Calculated properties

| Compound | Space group | Theory | Result |
|---|---|---|---|
| α-PbO2-type zinc(II) fluoride | - | DFT (r2SCAN) | rms atomic displacement of zinc per Cartesian direction at 298 K 0.086 angstrom; rms atomic displacement of fluorine per Cartesian direction at 298 K 0.103 angstrom |
| erbium oxyselenide (Er2O2Se) | P-3m1, no. 164 | DFT (r2SCAN) | rms atomic displacement of erbium per Cartesian direction at 298 K 0.063 angstrom; rms atomic displacement of oxygen per Cartesian direction at 298 K 0.073 angstrom; rms atomic displacement of selenium per Cartesian direction at 298 K 0.070 angstrom |